Calculated properties

| Compound | Space group | Functional | Unit-cell volume [Å³] | Number of formula units Z |
|---|---|---|---|---|
| Al2BiP | I-42d | HSE06+D3 | 391.2 | 4 |